Simulation summary

* BrSSb [Pnma, No. 62]: B3LYP (remark: it relaxed far from the starting structure) unit cell volume (12 atoms) 451.1 Å³
* AgPt [P4/nmm, No. 129]: SOGGA conventional cell volume 61.92 Å³, number of atoms in the cell 4, volume per atom 15.48 Å³
* Co2CrIr [Cmcm, No. 63]: PBEsol unit-cell volume 179.8 Å³, number of atoms in the cell 16, volume per atom 11.23 Å³
* K2NiF4-type O4SnSr2 [I4/mmm, No. 139]: SevenNet-l3i5 (machine-learned potential) cell volume (14 atoms) 215.5 Å³
* Mn11NP23W [P1, No. 1]: r2SCAN unit cell volume 487.4 Å³, number of atoms in the cell 36
* L21 MnNi2Si: r2SCAN conventional cell volume 181.6 Å³, number of atoms in the cell 16
* Sr6La2Al5Ta3O24 [R-3m]: r2SCAN unit cell volume (hexagonal axes, Z = 3) 1390 Å³
* MoMnP [Pnma]: r2SCAN cell volume 152.5 Å³, number of atoms in the cell 12
* InNi3Sn2 [P6/mmm, No. 191]: r2SCAN unit cell volume 102.1 Å³, number of formula units Z 1
* Zn2Ga2SbAsTe2 [Pm]: r2SCAN+rVV10 cell volume V (8 atoms) 213.8 Å³
* N13O3W9 [Cm, No. 8]: HSE06 cell volume (50 atoms) 517.0 Å³
* SSeSn2 [Pmn2_1, No. 31]: rev-vdW-DF2 cell volume 207.4 Å³, number of formula units Z 2, volume per atom 25.93 Å³